Compound, Symmetry, Case, Theory, Remark, Electron band mass [m0], experiment
15R-SZn, "R3m, no. 160", uniaxial [0001] strain of -1.5%, HSE06, -, 0.20, unstrained SZn (phase not stated): electron mass = 0.28 m_e (300 K)
monoclinic BaHfS4, "C2/c, no. 15", -, PBEsol, doubtful: two programs disagree under PBEsol, 2.20, -
LiInRh4O8, F-43m, -, r2SCAN, -, 0.54, -
tetragonal InN2Sc, "P4/nmm, no. 129", -, r2SCAN, -, 0.35, -
RbCaH3, Pm-3m, -, PBEsol+D3(BJ), -, 0.45, -
monoclinic Cs2I6KV, "C2/m, no. 12", -, r²SCAN+U+rVV10, -, 8.50, -
PbFe3(P2O7)2, P21/c, -, r²SCAN+U, -, 15.00, -
cubic Br6Cs2U, "Fm-3m, no. 225", -, r²SCAN+U, -, 9.30, -
orthorhombic AgPuRbS3, "Cmcm, no. 63", -, r²SCAN+rVV10, -, 7.50, -
orthorhombic C3H8ClNO2, "P212121, no. 19", -, r²SCAN+rVV10, -, 13.00, -
cubic AgI6LuRb2, "Fm-3m, no. 225", -, r²SCAN+rVV10, -, 0.26, -
orthorhombic KP2Se6Y, "P212121, no. 19", -, r²SCAN+rVV10, -, 1.20, -
rhombohedral Cl2GePm2, "R-3m, no. 166", -, r²SCAN+rVV10, -, 0.31, -
LiBrF6, R-3m, -, rSCAN, -, 2.77, -
orthorhombic CuKS, "Pnma, no. 62", -, PBEsol, -, 0.50, -
Li3Ca2USe6, C2/m, -, r2SCAN, -, 6.20, -
C4H3Cl2NS, P21/c, at 1.5 GPa, TASK, -, 2.13, -
monoclinic Al2Se5, "C2/m, no. 12", under 3 GPa pressure, LDA, -, 0.21, -
trigonal FNa2O2Rh, "P-3m1, no. 164", -, LDA, -, 1.30, -
orthorhombic MgMnO4Si, "Pnma, no. 62", -, r²SCAN+U, -, 0.43, -
trigonal Ga3In3N8Sc2, "P3m1, no. 156", -, TASK, -, 0.25, -
MgZn2CdTe4, Pm, -, r2SCAN, -, 0.12, -
monoclinic C6H2NF5, "Cc, no. 9", -, r²SCAN+rVV10, -, 0.64, -
orthorhombic OSn, "Pca21, no. 29", -, LDA, -, 0.41, -